Computed values

Formula & Space group & Case & Functional & Result \\
\hline
TlCuThTe3 & Cmcm & - & r2SCAN+rVV10 & formation enthalpy -0.86 eV atom⁻¹ \\
SrBiO2Br & Cmcm & at a temperature of 600 K & r²SCAN & 50% thermal conductivity accumulation frequency 51 cm⁻¹; 90% thermal conductivity accumulation frequency 369 cm⁻¹ \\